{"compound": "Pb2Cd2S3Te", "space_group": "R3m", "method": "SevenNet-l3i5 (machine-learned potential)", "volume of the conventional unit cell (hexagonal axes) [Å³]": 786.1, "number of atoms in the cell": 24}
{"compound": "Al2Mo2O7", "space_group": "P-1", "method": "DFT-r2SCAN", "volume of the conventional unit cell (Z = 2) [Å³]": 220.0}
{"compound": "CuAsO4", "space_group": "C2/c", "method": "DFT-PBEsol", "volume of the conventional unit cell [Å³]": 325.9, "number of formula units Z": 4, "volume per atom [Å³]": 13.58}
{"compound": "Li2CoCuO4", "space_group": "I-4m2", "method": "PET-OMat-S (machine-learned potential)", "volume of the conventional unit cell (16 atoms) [Å³]": 138.3}
{"compound": "Cd4In6O12Te", "space_group": "I-43m", "method": "SevenNet-0 (machine-learned potential)", "volume of the conventional unit cell [Å³]": 963.8, "number of atoms in the cell": 46}
{"compound": "PbSi4C3Ge2", "space_group": "Imm2", "method": "r2SCAN+rVV10", "volume of the conventional unit cell [Å³]": 322.3, "number of formula units Z": 2}
{"compound": "Fe3Co2", "space_group": "I4/mmm", "method": "DFT-r2SCAN", "volume of the conventional unit cell [Å³]": 114.9, "number of formula units Z": 2}
{"compound": "Ca2Pd2Al", "space_group": "C2/c", "method": "r2SCAN+rVV10", "volume of the conventional unit cell [Å³]": 427.6, "number of atoms in the cell": 20, "volume per atom [Å³]": 21.38}
{"compound": "rock salt ZrS", "method": "DFT-HSE06", "volume of the conventional unit cell (8 atoms) [Å³]": 139.9}
{"compound": "Cs3K3ZnSe4", "space_group": "P6_3mc", "method": "PET-OMat-S (machine-learned potential)", "volume of the conventional unit cell (22 atoms) [Å³]": 830.6}
{"compound": "Bi10Se3", "space_group": "R-3m", "method": "r2SCAN+D4", "volume of the conventional unit cell (hexagonal axes) [Å³]": 1311, "number of formula units Z": 3}
{"compound": "CdSe", "space_group": "P3_221", "method": "vdW-DF-cx", "volume of the conventional unit cell [Å³]": 144.1, "number of atoms in the cell": 6}
{"compound": "K2LiGaF6", "space_group": "Fm-3m", "method": "DFT-PBEsol", "volume of the conventional unit cell [Å³]": 500.9, "number of atoms in the cell": 40, "volume per atom [Å³]": 12.52}
{"compound": "Mg3Y3Hg3Tl2In", "space_group": "Imm2", "method": "DFT-r2SCAN", "volume of the conventional unit cell (Z = 2) [Å³]": 571.8}
{"compound": "Cd2Be2S3Se", "space_group": "Amm2", "method": "revTPSS", "volume of the conventional unit cell (16 atoms) [Å³]": 322.9}
{"compound": "VW2", "space_group": "P-3m1", "method": "DFT-PBEsol", "volume of the conventional unit cell (3 atoms) [Å³]": 44.33}
{"compound": "BaCaAuGa", "space_group": "R3m", "method": "PET-OMAD-S (machine-learned potential)", "volume of the conventional unit cell (hexagonal axes, Z = 3) [Å³]": 395.2}
{"compound": "GeSi2N4", "space_group": "Pm", "method": "DFT-PBEsol", "volume of the conventional unit cell (Z = 2) [Å³]": 154.9}
{"compound": "chalcopyrite AgGaS2", "space_group": "I-42d", "method": "PET-OMat-S (machine-learned potential)", "volume of the conventional unit cell [Å³]": 353.8, "number of formula units Z": 4}
{"compound": "Au5In", "space_group": "R32", "method": "DFT-PBEsol", "volume of the conventional unit cell (hexagonal axes, Z = 3) [Å³]": 316.4}
{"compound": "Au2AsPS8", "space_group": "P-4", "method": "DFT-PBEsol", "volume of the conventional unit cell [Å³]": 257.2, "number of atoms in the cell": 12}
{"compound": "Cu3MoO3", "space_group": "Amm2", "method": "DFT-r2SCAN", "volume of the conventional unit cell [Å³]": 2007, "number of atoms in the cell": 154, "volume per atom [Å³]": 13.03}
{"compound": "FeCo3", "space_group": "Pm-3m", "method": "DFT-PBEsol", "volume of the conventional unit cell [Å³]": 42.29, "number of formula units Z": 1}
{"compound": "Ru3Cu2Ag", "space_group": "P3m1", "method": "r2SCAN+rVV10", "volume of the conventional unit cell [Å³]": 81.25, "number of atoms in the cell": 6}
{"compound": "ZnCd2Sn3O6", "space_group": "Cm", "method": "SevenNet-l3i5+D3(BJ) (machine-learned potential)", "volume of the conventional unit cell [Å³]": 434.2, "number of atoms in the cell": 24}
{"compound": "MgAg2SiS4", "space_group": "I-4", "method": "DFT-HSE06", "volume of the conventional unit cell (Z = 2) [Å³]": 348.6}
{"compound": "TaNbCN", "space_group": "R3m", "method": "DFT-PBE", "volume of the conventional unit cell (hexagonal axes) [Å³]": 133.4, "number of atoms in the cell": 12}
{"compound": "Co3Cr2F15", "space_group": "C2/c", "method": "r2SCAN+U", "volume of the conventional unit cell [Å³]": 948.0, "number of atoms in the cell": 80}
{"compound": "GaAlF4", "space_group": "P21/m", "method": "r2SCAN+D4", "volume of the conventional unit cell [Å³]": 319.9, "number of formula units Z": 4}
{"compound": "BiVC2", "space_group": "P3m1", "method": "PBE+D3(BJ)", "volume of the conventional unit cell [Å³]": 122.6, "number of atoms in the cell": 8}
{"compound": "Ca3Ti4F22", "space_group": "P2", "method": "r2SCAN+U", "volume of the conventional unit cell (Z = 1) [Å³]": 477.6, "volume per atom [Å³]": 16.47}
{"compound": "NiBe6", "space_group": "R-3", "method": "DFT-r2SCAN", "volume of the conventional unit cell (hexagonal axes) [Å³]": 173.0, "number of formula units Z": 3}